First-principles data

Formula; Symmetry; Functional; Result
Ru7Pt; P-6m2, #187; r2SCAN+SOC; unit cell volume (Z = 1) 109.9 Å³
ordered Sn0.5Ge2.5Pb; R3m, #160; PET-MAD-S 1.6 (machine-learned potential); "unit cell volume (hexagonal axes) 692.0 Å³; number of atoms in the cell 24"